Simulation summary

DFT-PBEsol run on hexagonal zirconium monoxide finished: cell volume V = 75.50 Å³, number of formula units Z = 3
DFT-HSE06 run on SrBa4O5 [I4/m] finished: cell volume V = 406.9 Å³, number of formula units Z = 2, volume per atom = 20.34 Å³
DFT-PBEsol run on Al4Ag3CuO8 [R-3m] finished: cell volume V (hexagonal axes, Z = 3) = 513.2 Å³, volume per atom = 10.69 Å³
SevenNet-0 (machine-learned potential) run on In2Ir3Sr [P6/mmm] finished: cell volume V (Z = 1) = 124.7 Å³, volume per atom = 20.79 Å³
r2SCAN+rVV10 run on RuNaH2Cl8 [C2/m] finished: cell volume V (24 atoms) = 536.4 Å³
DFT-PBEsol run on BeCdSe2 [Pmn21] finished: cell volume V (8 atoms) = 174.0 Å³, volume per atom = 21.75 Å³
revTPSS run on zircon-type dysprosium vanadate finished: cell volume V (24 atoms) = 321.1 Å³, volume per atom = 13.38 Å³
r2SCAN+rVV10 run on wolframite-type magnesium molybdate [P2/c] finished: cell volume V (Z = 2) = 129.2 Å³
DFT-PBEsol run on Pb2MgSSe2 [Imm2] finished: cell volume V (12 atoms) = 298.4 Å³
r2SCAN+D3(BJ) run on Nb2WS6 [P-6m2] finished: cell volume V = 173.7 Å³, number of atoms in the cell = 9
vdW-DF3-opt1 run on Al5N2P2As [R3m] finished: cell volume V (hexagonal axes, 30 atoms) = 498.8 Å³
r2SCAN+rVV10 run on Sb2S3 [R-3m] finished: cell volume V (hexagonal axes) = 365.4 Å³, number of formula units Z = 3
DFT-PBEsol run on ZnGeN2 (zinc germanium nitride) [R-3m] finished: cell volume V (hexagonal axes) = 113.8 Å³, number of atoms in the cell = 12
DFT (LDA) run on TiZrSe4 [C2/m] finished: cell volume V = 263.3 Å³, number of formula units Z = 2
DFT-r2SCAN run on BaAgSO [Pmmm] finished: cell volume V (Z = 1) = 88.40 Å³
MACE-MPA-0 (machine-learned potential) run on SrNiAgZn [R3m] finished: cell volume V (hexagonal axes, Z = 3) = 270.0 Å³, volume per atom = 22.50 Å³